r2SCAN gives HfGa (space group I4_1/amd, no. 141) a ratio of absorption cross-section to particle volume for a small sphere suspended in water at wavelengths of 400 to 700 nm of 17 μm²/μm³ and a ratio of absorption cross-section to particle volume for a small sphere suspended in water at wavelengths of 700 to 1350 nm of 5.3 μm²/μm³.
r2SCAN gives LaZn2GaGe (space group Imm2, no. 44) a ratio of absorption cross-section to particle volume for a small sphere suspended in water at wavelengths of 400 to 700 nm of 12 μm²/μm³ and a ratio of absorption cross-section to particle volume for a small sphere suspended in water at wavelengths of 700 to 1350 nm of 4.4 μm²/μm³.
r2SCAN predicts that La3Mg3PtAu2 (space group P-62m, no. 189) has a ratio of absorption cross-section to particle volume for a small sphere suspended in water at wavelengths of 400 to 700 nm of 27 μm²/μm³ and a ratio of absorption cross-section to particle volume for a small sphere suspended in water at wavelengths of 700 to 1350 nm of 6.0 μm²/μm³.
r2SCAN predicts that NiTi3S6 (space group R-3, no. 148) has a ratio of absorption cross-section to particle volume for a small sphere suspended in water at wavelengths of 400 to 700 nm of 15 μm²/μm³ and a ratio of absorption cross-section to particle volume for a small sphere suspended in water at wavelengths of 700 to 1350 nm of 6.9 μm²/μm³.
r2SCAN gives Y2Mg3Au4 (space group P-3m1, no. 164) a ratio of absorption cross-section to particle volume for a small sphere suspended in water at wavelengths of 400 to 700 nm of 26 μm²/μm³ and a ratio of absorption cross-section to particle volume for a small sphere suspended in water at wavelengths of 700 to 1350 nm of 4.2 μm²/μm³.
r2SCAN gives ScMgZrZn (space group P4mm, no. 99) a ratio of absorption cross-section to particle volume for a small sphere suspended in water at wavelengths of 400 to 700 nm of 18 μm²/μm³ and a ratio of absorption cross-section to particle volume for a small sphere suspended in water at wavelengths of 700 to 1350 nm of 4.7 μm²/μm³.
r2SCAN predicts that Y2MgIn2 (space group P4/mbm) has a ratio of absorption cross-section to particle volume for a small sphere suspended in water at wavelengths of 400 to 700 nm of 21 μm²/μm³ and a ratio of absorption cross-section to particle volume for a small sphere suspended in water at wavelengths of 700 to 1350 nm of 8.6 μm²/μm³.
r2SCAN gives NdOs4P12 (space group Im-3, no. 204) a ratio of absorption cross-section to particle volume for a small sphere suspended in water at wavelengths of 400 to 700 nm of 6.1 μm²/μm³ and a ratio of absorption cross-section to particle volume for a small sphere suspended in water at wavelengths of 700 to 1350 nm of 1.7 μm²/μm³.